First-principles data

Ir6CrMnSi8 [No. 146] | DFT (LDA) (remark: another spin order may be lower) | total magnetic moment 2.71 μB per formula unit
Mn3Si2Te6 [No. 163] | HSEsol (remark: not the ground state) | total magnetic moment per formula unit 15.00 μB
RuMgO4 [No. 109] | DFT (r2SCAN) (remark: the magnetic order is undecided) | magnetic moment per formula unit 2.00 μB
Co2Fe7 [No. 164] | DFT-PBEsol | net moment 20.51 μB/formula unit
Ba2MnScS5 [Cmc21] | r2SCAN+rVV10 | magnetic moment per formula unit 0.00 μB
NiPdPtFe [No. 160] | DFT-PBEsol (remark: another spin order may be lower) | net magnetic moment per formula unit 4.02 μB
V2MnSrNa2O8 [No. 14] | r2SCAN+U (remark: the magnetic order is undecided) | net magnetic moment per formula unit 5.00 μB
Al2Fe9Ge [No. 164] | HISS (remark: another spin order may be lower) | magnetic moment per formula unit 25.02 μB